Computed values

rhombohedral GeSe (R3m), sheet, 2 layers / rev-vdW-DF2 / cleaving energy 0.7 J/m²
ScVAs2Br2 (Pm), sheet, 2 layers / MACE-MPA-0+D3(BJ) (machine-learned potential) / cleaving energy 0.4 J/m²
CaBiS2F (P4/nmm), isolated sheet, 2-layer / PBE+D3(BJ) / cleaving energy 0.7 J/m²
La2GeBr2 (R-3m), sheet, 2 layers / PET-OMAD-S+D3(BJ) (machine-learned potential) / cleaving energy 0.4 J/m²
In2GaSeS3 (P3m1), isolated sheet, 2-layer / r2SCAN+D3(BJ) / cleaving energy 0.3 J/m²
H2P2ZrO6 (P-3m1), isolated sheet, 1 monolayer / PBE+D3(BJ) / cleaving energy 0.3 J/m²
InGa3Se4 (Cm), isolated sheet, 2-layer / PET-OMat-S+D3(BJ) (machine-learned potential) / cleaving energy 0.3 J/m²
WMoO6 (Amm2), isolated sheet, 2-layer / rev-vdW-DF2 / cleaving energy 0.3 J/m²
BN (P-6m2), sheet, 1 layer / LDA / cleaving energy 0.2 J/m²
BiAlS3 (P3m1), sheet, 2 layers / PBE+D4 / cleaving energy 0.4 J/m²
SnBiSbTe4 (R3m), isolated sheet, 1 monolayer / LDA / cleaving energy 0.3 J/m²
MoReS4 (Cm), isolated sheet, 2-layer / PBE+D3(BJ) / cleaving energy 0.6 J/m²
ZrSnS2Se2 (Pm), isolated sheet, 2-layer / PBE+D3(BJ) / cleaving energy 0.4 J/m²
LuLaTe6 (Amm2), isolated sheet, 2-layer / PBE+D3(BJ) (remark: doubtful) / cleaving energy 0.4 J/m²
Bi2S3 (R-3m), isolated sheet, 2-layer / LDA / cleaving energy 0.3 J/m²
stibnite Sb2S3 (Pnma), isolated sheet, 3-layer / r2SCAN+D3(BJ) / cleaving energy 0.5 J/m²
Sn2S3Se (Pmc21), sheet, 2 layers / PBE+D3(BJ) / cleaving energy 0.3 J/m²
W2Se3S (Cm), sheet, 1 layer / SevenNet-0+D3(BJ) (machine-learned potential) / cleaving energy 0.5 J/m²
CdMgCl4 (C2/m), isolated sheet, 3-layer / PET-OMAD-S+D3(BJ) (machine-learned potential) / cleaving energy 0.3 J/m²
Ca2CuO2Br2 (I4/mmm), sheet, 3 layers / PBE+D3(BJ) / cleaving energy 0.4 J/m²
delta-GaSe (P6_3mc), isolated sheet, 4-layer / PBE+D3(BJ) / cleaving energy 0.3 J/m²
brucite (MgH2O2), isolated sheet, 2-layer / PBE+D3 / cleaving energy 0.9 J/m²
FeS (P4/nmm), isolated sheet, 1 monolayer / LDA / cleaving energy 0.3 J/m²
HfSeTe (P3m1), isolated sheet, 4-layer / PBE+D3(BJ) / cleaving energy 0.5 J/m²
CrCl3 (C2/m), sheet, 1 layer / LDA (remark: doubtful: it includes the strain energy of another functional's geometry) / cleaving energy 0.1 J/m²
Sn2ZnO3 (P21/m), sheet, 1 layer / r2SCAN+D3(BJ) (remark: doubtful: it relaxed to a cell whose proportions differ from the given one's by over 8%) / cleaving energy 0.3 J/m²
InGaSSe (R3m), isolated sheet, 1 monolayer / LDA / cleaving energy 0.2 J/m²
AuBr (P42/ncm), sheet, 2 layers / PET-OMAD-S+D3(BJ) (machine-learned potential) / cleaving energy 0.5 J/m²
WS2 (P6_3/mmc), isolated sheet, 2-layer / PBE+D3(BJ) / cleaving energy 0.6 J/m²
Sn3S4Se2 (C2/m), isolated sheet, 2-layer / PBE+D3(BJ) / cleaving energy 0.3 J/m²
graphite (C) (P6_3/mmc), isolated sheet, 1 monolayer / rev-vdW-DF2 / cleaving energy 0.4 J/m²
AlGaMgS4 (R3m), isolated sheet, 2-layer / PBE+D3(BJ) / cleaving energy 0.9 J/m²